HSE06 predicts that an O-site vacancy in orthorhombic Nb2CaO4 [#57] (site 4d at 0.49 0.64 0.25) has a full width at half maximum of the emission band at 300 K for hole capture at charge -1 of 0.33 eV.

r²SCAN+rVV10 with HSE06 band edges gives a N atom occupying an O lattice site in monoclinic C7H7LiO4 [#14] (site 4e at 0.24 0.05 0.25) a full width at half maximum of the emission band at 300 K for hole capture at charge -1 of 0.67 eV.

r²SCAN with HSE06 band edges predicts that a S-site vacancy in wurtzite ZnS (remark: further charges may be stable) has a full width at half maximum of the emission band at 300 K for hole capture at charge +1 of 0.58 eV.

r²SCAN with HSE06 band edges gives an Y atom occupying a Ce lattice site in triclinic Hf3CeO8 [#2] a photoluminescence linewidth at 300 K for recombination of a conduction-band electron with the defect in charge state 0 of 0.58 eV.

r²SCAN with HSE06 band edges gives a F atom occupying a S lattice site in orthorhombic BeCdS2 [#33] (site 4a at 0.05 0.6 0.66) (remark: further charges may be stable) a full width at half maximum of the emission band at 300 K for hole capture at charge -1 of 0.44 eV.

r²SCAN+rVV10 with HSE06 band edges gives interstitial S in Sb8Se3S9 [P-1] (remark: further charges may be stable) a photoluminescence linewidth at 300 K for recombination of a conduction-band electron with the defect in charge state +4 of 0.31 eV.

r²SCAN with HSE06 band edges gives a Li atom occupying a Mg lattice site in orthorhombic ordered Mg0.5Zn0.5O [#26] (remark: further charges may be stable) a photoluminescence linewidth at 300 K for recombination of a conduction-band electron with the defect in charge state 0 of 0.56 eV.

r²SCAN with HSE06 band edges gives Mo on V's site in AlV3O9 [C2/c] (site 8f at 0.12 0.1 0.18) a full width at half maximum of the emission band at 300 K for hole capture at charge 0 of 0.53 eV.

r²SCAN with HSE06 band edges gives a Ta atom occupying a Ga lattice site in wurtzite GaN [#186] (remark: further charges may be stable) a full width at half maximum of the emission band at 300 K for hole capture at charge +1 of 0.52 eV.

r²SCAN with HSE06 band edges predicts that a Si-on-Zn antisite in ZnCaSi2O6 clinopyroxene (remark: further charges may be stable) has a full width at half maximum of the emission band at 300 K for hole capture at charge 0 of 0.88 eV.

HSE06 predicts that Ni on Zn's site in zinc-blende ZnSe [F-43m] has a full width at half maximum of the emission band at 300 K for hole capture at charge -1 of 0.26 eV.

HSE06 predicts that a Ta interstitial defect in cubic ZnTe [#216] has a full width at half maximum of the emission band at 300 K for hole capture at charge +1 of 0.28 eV.